First-principles data

r²SCAN gives MgZn2-type DyMg$_{2}$ a convex hull distance ΔE$_{hull}$ of 0.0 meV per atom, a density of states at the Fermi level of 0.93 per eV per atom, an unenhanced Sommerfeld coefficient γ of 6.54 mJ/(mol K²) and a calculated density of 4.54 g/cc. r²SCAN gives MnB (Cmcm) a 50 K vibrational entropy of 0.4 J/(mol K), a 100 K vibrational entropy of 3.6 J/(mol K), a 200 K vibrational entropy of 15.4 J/(mol K), a 298 K vibrational entropy of 27.6 J/(mol K), a 600 K vibrational entropy of 56.2 J/(mol K) and a 1000 K vibrational entropy of 80.0 J/(mol K). Experimentally, MnB (Pnma) has a standard entropy of 32.4 J/(mol K) (298 K). r²SCAN gives Ir3 Mo1 Ti4 (I4/mmm) a convex hull distance ΔE$_{hull}$ of 0.0 meV per atom, a cohesive energy of 6.58 eV per atom, a density of states at the Fermi level of 0.51 per eV per atom, an unenhanced Sommerfeld coefficient γ of 9.60 mJ/(mol K²), a calculated density of 12.01 g/cc and a formation energy with SOC of -0.861 eV per atom. r²SCAN predicts that Ag1 B1 O4 Zn2 (I$\bar{4}$2m) has a heat capacity at constant volume (50 K) of 32.0 J/(mol K), a heat capacity at constant volume (100 K) of 67.2 J/(mol K), a heat capacity at constant volume (200 K) of 113.6 J/(mol K), a heat capacity at constant volume (298 K) of 143.2 J/(mol K), a heat capacity at constant volume (600 K) of 180.0 J/(mol K) and a heat capacity at constant volume (1000 K) of 192.0 J/(mol K). PBEsol+DMFT predicts that Al1 Co1 Cu1 Ni1 (Pmmm) has a γ of 15.944 mJ/(mol K²). r²SCAN predicts that Au5 Pd6 V1 (Immm) has a convex hull distance ΔE$_{hull}$ of 0.0 meV per atom, a cohesive energy of 4.04 eV per atom, a density of states at the Fermi level of 0.41 per eV per atom, an unenhanced Sommerfeld coefficient γ of 11.5 mJ/(mol K²), a calculated density of 14.59 g/cc and a formation energy with SOC of -0.183 eV per atom. r2SCAN, harmonic, at constant volume gives Bi1 Ca2 O6 V1 (Cmc2$_{1}$) a harmonic vibrational heat capacity at 298 K calculated with r2SCAN of 195 J/(mol K). r2SCAN, harmonic gives Sc5O5N (C2/m) an upper edge divided by lower edge of the lowest-frequency gap in the r2SCAN phonon spectrum (set to 1 without a gap) of 1.03, a phonon zero-point energy computed with the r2SCAN functional of 66.1 meV per atom and a phonon entropy at 298 K calculated with r2SCAN of 178 J/(mol K). r²SCAN predicts that Au1 Ga2 Mg8 (Immm) has a convex hull distance ΔE$_{hull}$ of 43 meV per atom, a cohesive energy of 2.28 eV per atom, a density of states at the Fermi level of 0.29 per eV per atom, an unenhanced Sommerfeld coefficient γ of 7.4 mJ/(mol K²), a calculated density of 4.05 g/cc and a formation energy with SOC of -0.211 eV per atom. r²SCAN predicts that La5 Si2 Zn1 (I4/mcm) has a convex hull distance ΔE$_{hull}$ of 25 meV per atom, a cohesive energy of 4.32 eV per atom, a density of states at the Fermi level of 0.75 per eV per atom, an unenhanced Sommerfeld coefficient γ of 14.24 mJ/(mol K²) and a calculated density of 5.86 g/cc. r²SCAN predicts that Sm3SbO3 (C2/m) has a 50 K vibrational entropy of 24.5 J/(mol K), a 100 K vibrational entropy of 72.8 J/(mol K), a 200 K vibrational entropy of 151.9 J/(mol K), a 298 K vibrational entropy of 209.3 J/(mol K), a 600 K vibrational entropy of 323.4 J/(mol K) and a 1000 K vibrational entropy of 410.2 J/(mol K). r²SCAN predicts that C3 Cr2 V2 (C2/m) has a convex hull distance ΔE$_{hull}$ of 37 meV per atom, a cohesive energy of 5.91 eV per atom, a density of states at the Fermi level of 0.64 per eV per atom, an unenhanced Sommerfeld coefficient γ of 10.50 mJ/(mol K²) and a calculated density of 5.84 g/cc. PBEsol+DMFT gives Cu1 Fe1 Ga2 (P4/mmm) (under uniaxial strain of -2.4% in the [001] direction) a γ of 23.080 mJ/(mol K²). r²SCAN predicts that Ga1 Pt3 Si4 Sr2 (P$\bar{4}$m2) has a convex hull distance ΔE$_{hull}$ of 12 meV per atom, a cohesive energy of 5.06 eV per atom, a density of states at the Fermi level of 0.34 per eV per atom, an unenhanced Sommerfeld coefficient γ of 8.1 mJ/(mol K²), a calculated density of 8.46 g/cc and a formation energy with SOC of -0.838 eV per atom. r²SCAN predicts that TiW2Si6 (C222) has a convex hull distance ΔE$_{hull}$ of 30 meV per atom, a cohesive energy of 5.76 eV per atom, a density of states at the Fermi level of 0.32 per eV per atom, an unenhanced Sommerfeld coefficient γ of 6.84 mJ/(mol K²), a calculated density of 7.98 g/cc and a formation energy with SOC of -0.345 eV per atom. r²SCAN predicts that Ti2V2Zn (I4/mmm) has a convex hull distance ΔE$_{hull}$ of 13 meV per atom, a cohesive energy of 4.14 eV per atom, a density of states at the Fermi level of 1.05 per eV per atom, an unenhanced Sommerfeld coefficient γ of 12.30 mJ/(mol K²) and a calculated density of 5.78 g/cc. PBEsol+DMFT predicts that MoTlOF2 (P4/mmm) (P4/mmm order) has a γ of 31.570 mJ/(mol K²). PBEsol+DMFT gives Cr1 N4 Ti4 (I4/m) a γ of 14.409 mJ/(mol K²). r²SCAN gives Fe1 Ir2 (Cmcm) a 50 K vibrational entropy of 8.7 J/(mol K), a 100 K vibrational entropy of 33.3 J/(mol K), a 200 K vibrational entropy of 74.7 J/(mol K), a 298 K vibrational entropy of 102.3 J/(mol K), a 600 K vibrational entropy of 153.3 J/(mol K) and a 1000 K vibrational entropy of 191.1 J/(mol K). PBEsol+DMFT predicts that the (010) surface of B1 Ru1 (Immm) (4.9 Å thick film) has a γ of 4.400 mJ/(mol K²). r2SCAN+rVV10 gives Bi1 K1 Mn1 (P4/nmm) a 50 K vibrational entropy of 22.5 J/(mol K), a 100 K vibrational entropy of 56.7 J/(mol K), a 200 K vibrational entropy of 102.6 J/(mol K), a 298 K vibrational entropy of 131.4 J/(mol K), a 600 K vibrational entropy of 183.0 J/(mol K) and a 1000 K vibrational entropy of 221.1 J/(mol K). r²SCAN gives Mg1 Rh4 Zn3 (R$\bar{3}$m) a convex hull distance ΔE$_{hull}$ of 1 meV per atom, a cohesive energy of 3.93 eV per atom, a density of states at the Fermi level of 0.50 per eV per atom, an unenhanced Sommerfeld coefficient γ of 9.44 mJ/(mol K²) and a calculated density of 9.64 g/cc. r²SCAN gives AuAl with In substituted for 6 of the 12 Al atoms a ΔV/V on formation from the elements of -0.872 %, a heat of formation (ΔH$_{form}$) of -0.332 eV/atom and an energy relative to the lowest-energy decomposition products of 0.0054 eV/atom. r²SCAN gives Hf5 Si6 Ti5 (Amm2) a convex hull distance ΔE$_{hull}$ of 3 meV per atom, a cohesive energy of 6.05 eV per atom, a density of states at the Fermi level of 0.42 per eV per atom, an unenhanced Sommerfeld coefficient γ of 15.7 mJ/(mol K²), a calculated density of 8.09 g/cc and a formation energy with SOC of -0.853 eV per atom.